We ran LDA on LiNa2F4 [Fd-3m] and found that its unit-cell volume (Z = 8) is 674.3 Å³.
When Al3B [R-3m] is calculated with r²SCAN, the unit-cell volume (hexagonal axes, Z = 3) is 181.0 Å³.
When La4OsSi5O18 [P1] is calculated with r²SCAN, the unit-cell volume is 413.0 Å³, the number of formula units Z is 1 and the volume per atom is 14.75 Å³.
We ran r²SCAN on In5Ga3Sb8 [R3m] and found that its unit-cell volume (hexagonal axes, 48 atoms) is 1577 Å³.
When Ag2HgSiTe4 [Pmn2_1] is calculated with r²SCAN, the unit-cell volume is 505.2 Å³, the number of formula units Z is 2 and the volume per atom is 31.58 Å³.
We ran MACE-MPA-0 (machine-learned potential) on ZnFeCr4S8 [F-43m] (remark: not the ground state) and found that its unit-cell volume is 1002 Å³ and its number of formula units Z is 4.
We ran PBEsol on WRu4Al3 [I4/mmm] and found that its unit-cell volume (Z = 2) is 216.7 Å³ and its volume per atom is 13.55 Å³.
We ran r²SCAN on Be4TlAs3 [P4/mmm] and found that its unit-cell volume is 139.5 Å³ and its number of formula units Z is 1.
When Mg4ZnCdSe6 [C2/m] is calculated with MACE-MPA-0 (machine-learned potential), the unit-cell volume (24 atoms) is 506.1 Å³.
When K2Ca3Ge8 [C2/m] is calculated with r²SCAN, the unit-cell volume is 730.9 Å³ and the number of atoms in the cell is 26.
When titania (TiO2) [Fd-3m] is calculated with PET-OMAD-S+D3(BJ) (machine-learned potential), the unit-cell volume is 574.0 Å³ and the number of atoms in the cell is 24.
We ran r2SCAN+U on manganese selenite (MnSeO3) [P2_1/c] and found that its unit-cell volume (40 atoms) is 579.2 Å³.